Calculated properties

LiTlS (P4/nmm), point defect S_i; r²SCAN+rVV10 with HSE06 band edges (remark: further charges may be stable); (0/2-) defect level above the top of the valence band 1.45 eV; (0/2-) defect level below the bottom of the conduction band 0.06 eV
SiN1.333 glass, point defect Se_Si, mean over sites; HSE (remark: this method failed its lab check in oxides; a learned potential made the glass); (+/0) defect level above the top of the valence band 0.47 eV; donor ionization energy (+/0) 3.74 eV; acceptor ionization energy (0/-) 2.21 eV; (0/-) defect level below the bottom of the conduction band 2.00 eV
chalcopyrite silver gallium disulfide, point defect V_Ga; HSE (remark: further charges may be stable); (3+/+) defect level above the top of the valence band 0.03 eV; (3+/+) defect level below the bottom of the conduction band 2.25 eV; (+/0) defect level above the top of the valence band 1.07 eV; donor ionization energy (+/0) 1.21 eV; (0/2-) defect level above the top of the valence band 1.20 eV; (0/2-) defect level below the bottom of the conduction band 1.08 eV
BaYAgTe3 (Cmcm), point defect La_Ba; HSE; (+/0) defect level above the top of the valence band 1.33 eV; donor ionization energy (+/0) 0.03 eV
Y(SeO3)F (P21/m), point defect O_i; HSE; (0/2-) defect level above the top of the valence band 3.29 eV; (0/2-) defect level below the bottom of the conduction band 2.20 eV
Ba2GaNbO6 (Fm-3m), vanadium substituting for niobium; r²SCAN with HSE06 band edges (remark: further charges may be stable); (-/2-) defect level above the top of the valence band 3.53 eV; (-/2-) defect level below the bottom of the conduction band 1.28 eV; (2-/3-) defect level above the top of the valence band 4.53 eV; (2-/3-) defect level below the bottom of the conduction band 0.28 eV
type-II clathrate germanium (Fd-3m), point defect Sb_Ge, site 32e at 0.22 0.22 0.22; r²SCAN with HSE06 band edges (remark: further charges may be stable); (+/0) defect level above the top of the valence band 1.40 eV; donor ionization energy (+/0) 0.02 eV [experiment: Ge (diamond, Fd-3m): defect level below the conduction band 0.0096 eV (for Sb, donor)]
CaSi(BO3)2 (R-3), Be on B's site; r²SCAN with HSE06 band edges (remark: further charges may be stable); acceptor ionization energy (0/-) 2.23 eV; (0/-) defect level below the bottom of the conduction band 5.63 eV
amorphous HfO2, interstitial Fe, mean over sites; HSE (remark: this method failed its lab check; a learned potential made the glass); (+/0) defect level above the top of the valence band 4.74 eV; donor ionization energy (+/0) 0.91 eV
caesium hexafluorohafnate (P-3m1), point defect H_i; r²SCAN with HSE06 band edges; (+/-) defect level above the top of the valence band 6.26 eV; (+/-) defect level below the bottom of the conduction band 3.31 eV
orthorhombic Ba2SiO4 (Pnma), As on Si's site; HSE; (+/-) defect level above the top of the valence band 4.12 eV; (+/-) defect level below the bottom of the conduction band 2.31 eV; (-/3-) defect level above the top of the valence band 5.39 eV; (-/3-) defect level below the bottom of the conduction band 1.03 eV
Cd2Si2AsP3 (C2), point defect In_Cd; HSE; (+/0) defect level above the top of the valence band 1.88 eV; donor ionization energy (+/0) 0.03 eV
columbite-type MgV2O6 (Pbcn), O vacancy, site 8d at 0.08 0.12 0.6; HSE (remark: further charges may be stable); (2+/+) defect level above the top of the valence band 2.13 eV; (2+/+) defect level below the bottom of the conduction band 1.43 eV
germanium disulphide (P42/nmc), point defect V_S; r²SCAN+rVV10 with HSE06 band edges; acceptor ionization energy (0/-) 1.57 eV; (0/-) defect level below the bottom of the conduction band 0.69 eV
příbramite (copper antimony diselenide), point defect V_Se, site 4c at 0.12 0.25 0.32; r²SCAN+rVV10 with HSE06 band edges (remark: further charges may be stable); (2+/0) defect level above the top of the valence band 0.45 eV; (2+/0) defect level below the bottom of the conduction band 0.76 eV
C2H9BKN (P21/c), point defect V_N; r²SCAN+rVV10 with HSE06 band edges; (+/0) defect level above the top of the valence band 1.43 eV; donor ionization energy (+/0) 3.59 eV; acceptor ionization energy (0/-) 3.29 eV; (0/-) defect level below the bottom of the conduction band 1.73 eV
HgBeSe2 (I-42d), point defect Se_Hg; r²SCAN with HSE06 band edges (remark: further charges may be stable); (2+/+) defect level above the top of the valence band 0.11 eV; (2+/+) defect level below the bottom of the conduction band 1.75 eV; (+/0) defect level above the top of the valence band 0.47 eV; donor ionization energy (+/0) 1.39 eV; (0/2-) defect level above the top of the valence band 1.55 eV; (0/2-) defect level below the bottom of the conduction band 0.30 eV
cubic boron monoarsenide (F-43m), H_i–C_As center; HSE; acceptor ionization energy (0/-) 1.19 eV; (0/-) defect level below the bottom of the conduction band 0.64 eV
LiBaAs (P-6m2), point defect O_As; r²SCAN+rVV10 with HSE06 band edges; (+/0) defect level above the top of the valence band 1.22 eV; donor ionization energy (+/0) 0.01 eV
Li3P7 (P212121), P vacancy, site 4a at 0.03 0.94 0.57; r²SCAN with HSE06 band edges (remark: further charges may be stable); (+/-) defect level above the top of the valence band 1.27 eV; (+/-) defect level below the bottom of the conduction band 1.27 eV; (-/2-) defect level above the top of the valence band 1.69 eV; (-/2-) defect level below the bottom of the conduction band 0.85 eV; (2-/3-) defect level above the top of the valence band 2.20 eV; (2-/3-) defect level below the bottom of the conduction band 0.34 eV
GeIrSe (P21), point defect Br_Se, site 2a at 0.34 0.26 0.94; r²SCAN with HSE06 band edges; (+/0) defect level above the top of the valence band 0.76 eV; donor ionization energy (+/0) 0.59 eV; acceptor ionization energy (0/-) 0.90 eV; (0/-) defect level below the bottom of the conduction band 0.45 eV
CdZn2S3 (Cc), S on Zn's site, site 4a at 0.0 0.25 0.5; HSE; (-/2-) defect level above the top of the valence band 1.91 eV; (-/2-) defect level below the bottom of the conduction band 0.91 eV
ZnV2O6 (Pbcn), Cl on O's site, site 8d at 0.08 0.12 0.6; HSE; (+/0) defect level above the top of the valence band 2.02 eV; donor ionization energy (+/0) 1.49 eV
rutile SnO2 (P42/mnm), Sb on Sn's site next to Ta on Sn's site; PBE0 (remark: at or just beyond a band edge in HSE06); (2+/0) defect level above the top of the valence band 3.39 eV; (2+/0) defect level below the bottom of the conduction band 0.16 eV
InSiSe3 (C2/m), point defect Br_Se, site 4i at 0.31 0 0.39; DD-RSH-CAM; (+/-) defect level above the top of the valence band 1.20 eV; (+/-) defect level below the bottom of the conduction band 0.24 eV
AgZnInTe3 (Cm), Sn on In's site; HSE; (+/0) defect level above the top of the valence band 0.76 eV; donor ionization energy (+/0) 0.26 eV; acceptor ionization energy (0/-) 0.96 eV; (0/-) defect level below the bottom of the conduction band 0.06 eV
Ga2TeSe2 (I41md), N on Se's site; HSE (remark: further charges may be stable); acceptor ionization energy (0/-) 0.54 eV; (0/-) defect level below the bottom of the conduction band 1.98 eV
C16H14CuIN2S3 (P-1), point defect V_H, site 2i at 0.18 0.92 0.2; r²SCAN+rVV10 with HSE06 band edges (remark: further charges may be stable); acceptor ionization energy (0/-) 1.76 eV; (0/-) defect level below the bottom of the conduction band 1.22 eV
zinc telluride (F-43m), point defect Hf_Zn; DD-RSH-CAM; (-/2-) defect level above the top of the valence band 2.73 eV; (-/2-) defect level below the bottom of the conduction band 0.07 eV
barium disilicate (C2/c), point defect Al_Si, site 8f at 0.24 0.38 0.18; r²SCAN with HSE06 band edges; acceptor ionization energy (0/-) 1.67 eV; (0/-) defect level below the bottom of the conduction band 4.91 eV
Sr2ZrO4 (Pbam), Nb on Zr's site; DD-RSH-CAM; (+/0) defect level above the top of the valence band 4.52 eV; donor ionization energy (+/0) 2.03 eV; acceptor ionization energy (0/-) 6.02 eV
CuAlTeS (Cc), point defect V_S; DD-RSH-CAM; (2+/0) defect level above the top of the valence band 0.51 eV; (2+/0) defect level below the bottom of the conduction band 2.47 eV; acceptor ionization energy (0/-) 1.60 eV; (0/-) defect level below the bottom of the conduction band 1.38 eV; (-/2-) defect level above the top of the valence band 2.22 eV; (-/2-) defect level below the bottom of the conduction band 0.76 eV